First-principles data

With PBEsol, we obtain for Gd<sub>6</sub>UO<sub>12</sub> [#148] a cell volume (hexagonal axes) of 818.8 Å³ and a number of atoms in the cell of 57.

Calculations on H<sub>4</sub>SnP<sub>2</sub>F<sub>2</sub> [#12] with PET-OMAD-S+D3(BJ) (machine-learned potential) yield a cell volume of 243.8 Å³ and a number of formula units Z of 2.

With PBE, we obtain for WSi<sub>2</sub> [#191] a unit cell volume of 42.31 Å³ and a number of atoms in the cell of 3.

Calculations on Sc<sub>5</sub>SbTe<sub>5</sub> [#12] with r2SCAN yield a unit cell volume (Z = 2) of 603.7 Å³.

Calculations on CaAuSi [P63/mmc] with r2SCAN yield a unit-cell volume of 131.5 Å³ and a number of atoms in the cell of 6.

With HSEsol, we obtain for K<sub>3</sub>CuS<sub>2</sub> [#132] a unit cell volume (Z = 2) of 351.0 Å³.

With PET-OMat-S (machine-learned potential), we obtain for Ta<sub>2</sub>Ir<sub>3</sub>Co<sub>3</sub> [#187] a cell volume V (Z = 1) of 110.4 Å³ and a volume per atom of 13.79 Å³.

With r2SCAN+U, we obtain for CsBa2Cr2F9 [C2] a unit-cell volume (Z = 2) of 441.8 Å³.

With r2SCAN+rVV10, we obtain for Re<sub>2</sub>O<sub>5</sub>(SO<sub>4</sub>)<sub>2</sub> [#32] a cell volume V (Z = 2) of 471.2 Å³.

Calculations on Ba<sub>2</sub>Sn<sub>2</sub>Te<sub>3</sub> [#164] with vdW-DF3-opt2 yield a unit cell volume of 299.2 Å³ and a number of formula units Z of 1.

Calculations on Cs<sub>2</sub>BiReO<sub>6</sub> [#225] with r2SCAN yield a cell volume V of 639.2 Å³ and a number of formula units Z of 4.

With PBEsol, we obtain for TaW<sub>2</sub>Ga<sub>4</sub> [#12] a unit cell volume (14 atoms) of 214.4 Å³.

Calculations on TaO<sub>2</sub>F [#123] with r2SCAN yield a cell volume V of 239.0 Å³ and a number of formula units Z of 4.

Calculations on BaPbCu<sub>2</sub>Te<sub>4</sub> [#74] with MACE-MPA-0 (machine-learned potential) yield a unit-cell volume (Z = 4) of 993.8 Å³ and a volume per atom of 31.06 Å³.

Calculations on Ag2S [Fm-3m] with MS2 yield a volume of the conventional unit cell (Z = 4) of 233.5 Å³ and a volume per atom of 19.46 Å³.

With r2SCAN, we obtain for KP<sub>2</sub> [#227] a cell volume V of 483.4 Å³ and a number of formula units Z of 8.